First-principles data

According to PBEsol, Cu3VS3Te in R3m has a unit-cell volume (hexagonal axes) of 481.6 Å³, a number of formula units Z of 3 and a volume per atom of 20.07 Å³.
At the PET-OMat-S (machine-learned potential) level, hexagonal CaPtSn in P-62m shows a unit-cell volume of 203.8 Å³ and a number of formula units Z of 3.
According to optB88-vdW, rhombohedral cesium hexafluoroniobate in R-3 has a unit-cell volume (hexagonal axes) of 421.6 Å³, a number of formula units Z of 3 and a volume per atom of 17.57 Å³.
According to r2SCAN, rhombohedral Lu2C3N6 in R-3c has a unit-cell volume (hexagonal axes) of 1002 Å³ and a number of atoms in the cell of 66.
According to r2SCAN, trigonal Sr2CaTe3 in P-3m1 has a unit-cell volume of 216.1 Å³ and a number of atoms in the cell of 6.
According to HISS, tetragonal Ta5Co4Mo in P4/mmm has a unit-cell volume of 143.8 Å³ and a number of formula units Z of 1.
According to HSE06, cubic Laves phase NbCr2 has a unit-cell volume of 324.2 Å³ and a number of atoms in the cell of 24.
According to HSE06, monoclinic PtNiCuAl2 in Cm has a unit-cell volume (10 atoms) of 144.9 Å³.